DFT results

GeSi6C (Amm2, #38), uniaxial strain ε = -1.5% along [001] | HSE | mean density of states in a window of roughly ±0.2 eV centred on E_F 0.035 states/eV per atom
Ni2Pt3Fe (Cmmm, #65) | EAM (force field) | shear modulus (VRH average) 55.11 GPa | Young's modulus (Voigt–Reuss–Hill average) 152.2 GPa | Poisson's ratio (Voigt–Reuss–Hill average) 0.381 | longitudinal sound speed in the polycrystalline material 4.155 km/s | transverse elastic wave velocity in the polycrystal 1.825 km/s | elastic Debye temperature θ_D 263.0 K
MnRb2GeI6 (P1, #1) | r2SCAN+U+rVV10 | hole effective mass at 17 degrees from the crystallographic a direction 1.7 mₑ | effective mass of holes at 12° to the c-axis 4.6 mₑ | hole effective mass at 12° from the normal to the ac plane 24 mₑ
Sn2SbO6 (P-6c2, #188) | r2SCAN+rVV10 | net magnetization 0.0 μB/atom
C26H20O4 (P-1) | r2SCAN+rVV10 | bulk modulus B 12 GPa
IrGeTe4 (P2/m), on the lattice of IrSnTe4 | rVV10 | mean density of states in a window of roughly ±0.2 eV centred on E_F 0.507 states/eV per atom | shear modulus (VRH average) 21.42 GPa | Young's modulus (Voigt–Reuss–Hill average) 53.96 GPa | Poisson's ratio (Voigt–Reuss–Hill average) 0.260
Ge7Si9 (P1) | r²SCAN | calculated direct band gap 0.85 eV
NaSbTeSe (R3m, #160) | r2SCAN+rVV10 | E_hull 15 meV atom⁻¹ | energy of cohesion 2.91 eV atom⁻¹ | mass per unit volume 5.18 g/cc | ΔE_f with SOC -0.618 eV atom⁻¹
PtHg2K3O6 (C2/m, #12) | r²SCAN | net magnetization 0.1 μB/atom
Rb6Si2O7 (P2_1/c, #14), holes | r2SCAN + SOC (remark: The holes are so heavy that they may hop rather than move in bands, which the calculation assumes) | thermopower S with 1e+18 carriers/cm³ at 900 K 778 μV/K | thermopower S with 1e+19 carriers/cm³ at 900 K 580 μV/K | thermopower S with 1e+20 carriers/cm³ at 900 K 381 μV/K | thermopower S with 1e+21 carriers/cm³ at 900 K 181 μV/K
AlGaY (C2/m, #12) | r²SCAN | ΔH_f -0.6 eV atom⁻¹
tetragonal MnIr(110) on a fcc Cu(110) substrate | r2SCAN+rVV10 | work of separation per unit area 3.62 J/m² | shortest interfacial contact distance 2.39 Å | Φ(film) − Φ(substrate) 0.34 eV
Al2Pd4Y3 (C2/m, #12) | r²SCAN | product of resistivity and electron mean free path along the least favourable axis 29.0 ×10⁻¹⁶ Ω m²
Ni3OF5 (P2_1, #4) | HSE | calculated direct band gap 2.92 eV
CsHgF5 (Imma) | r²SCAN | total spin magnetic moment with spin-orbit coupling 0.16 μB per formula unit
C4H7N5O (P-1, #2) | r2SCAN+rVV10 | electron mass 14° off the [1−10] direction 1.4 mₑ | electron mass 10° off the [101] direction 2.5 mₑ | electron mass 13° off the [11−1] direction 4.4 mₑ
Sc7GeS5 (Cmcm, #63), (001)-oriented surface, outermost layer a half layer of S, subsurface Sc, S and Sc | r²SCAN | work function Φ 3.5 eV
NiBa2Si3 (P-62m, #189) | r²SCAN | R(450 nm) 37 % | R(550 nm) 35 % | R(633 nm) 34 % | R(650 nm) 35 %
a-Ge0.9In0.1O1.95 on InGaP2 | dielectric-dependent PBE0 (remark: a learned potential made the glass; this method failed its lab check) | calculated electronic band gap of the insulating layer 6.271 eV
P4ON6 (Pnnm, #58), lithium interstitial, chemical potential limit: equilibrium with host decomposition phases | r2SCAN with HSE06 band edges (remark: further charges may be stable) | E_form (E_F at midgap) 1.52 eV
chalcopyrite AlCuS2 (I-42d, #122), holes | r2SCAN + SOC | thermopower S with 1e+18 carriers/cm³ at 900 K 809 μV/K | thermopower S with 1e+19 carriers/cm³ at 900 K 610 μV/K | thermopower S with 1e+20 carriers/cm³ at 900 K 414 μV/K | thermopower S with 1e+21 carriers/cm³ at 900 K 232 μV/K
C24H24N2O2 (P-1) | r2SCAN+rVV10 | absolute value of eQV_zz/h at the nitrogen nucleus 3.56 MHz | highest zero-field quadrupole resonance frequency of the N nuclei 2.92 MHz
AgPt4La (P-6m2, #187) | optB88-vdW | ΔH_f -0.6 eV atom⁻¹
RhSrBN (P4/nmm, #129) | r²SCAN | unscreened plasma frequency 4.43 eV | root mean square (RMS) electron velocity on the Fermi surface 6.53 ×10⁵ m/s | product of resistivity and mean free path 17.8 ×10⁻¹⁶ Ω m² | min. plasma freq. 0.58 eV | maximum plasma energy ħω_p 5.41 eV | resistivity–mean free path product along the best axis 12.0 ×10⁻¹⁶ Ω m²
Au7P10I (P-31m) | HSE06 + SOC | undoped a-axis Seebeck coefficient at 900 K -65 μV/K | intrinsic Seebeck coefficient along the c axis at 600 K -700 μV/K | intrinsic Seebeck coefficient along the c axis at 900 K -494 μV/K
PuK4O6 (R-3c, #167) | r²SCAN | avg. Bader charge (K) 0.86 e | avg. Bader charge (Pu) 2.73 e | avg. Bader charge (O) -1.03 e
CsLuMnSe3 (Cmcm) | r2SCAN+rVV10 | calculated energy gap 2.2 eV
SnAgTeSe4 (Imma, #74) | r2SCAN+rVV10 | stiffness matrix element C11 70.0 GPa | stiffness matrix element C12 52.9 GPa | stiffness matrix element C13 40.6 GPa | stiffness matrix element C22 94.4 GPa | stiffness matrix element C23 54.7 GPa | stiffness matrix element C33 33.0 GPa
Co3Fe2 (I4/mmm, #139) | the RPA on formation and cohesion (on r2SCAN's orbitals) | RPA atomization energy per atom 4.31 eV atom⁻¹
amorphous As14Te27Se59 (at.%) | r2SCAN+rVV10 | mass density ρ_m 4.790 g/cc | modulus of elasticity 15.227 GPa | ⟨CN⟩ 2.217 | average nearest-neighbor bond length 2.519 Å
Sn2Ni8Ge (Immm, #71) | r²SCAN | V_zz(Sn) -4.02 ×10²¹ V/m² | electric field gradient asymmetry η at the tin nucleus 0.30 | V_zz(Ge) 7.23 ×10²¹ V/m² | electric field gradient asymmetry η at the germanium nucleus 0.15 | absolute value of eQV_zz/h at the germanium nucleus 34.3 MHz | highest zero-field quadrupole resonance frequency of the Ge nuclei 5.70 MHz
tetragonal Zr2Si(001) on a monazite NdPO4(001) substrate | r2SCAN+rVV10 | shortest interfacial contact distance 2.21 Å | dipole-induced potential shift at the interface 0.74 eV